Calculated properties

Within Meep, on PBEsol, Ti3Re6Al [Amm2] (gap: HSE06, wavelength: 365, period: 100, width: 30, height: 150) is found to have a wire-grid PER at 365 nm of 45.2 dB and a TM transmittance of the wire-grid polarizer at 365 nm of 62 %.
Li4CuAgSb2 [Pmma] was studied in Meep, on r2SCAN+rVV10, where its wire-grid PER at 365 nm equals 35.7 dB and its TM transmittance of the wire-grid polarizer at 365 nm equals 63 %.